First-principles data

* In₅As₃S₃ [Pmm2]: DFT-HSE06 computed smallest direct gap 1.00 eV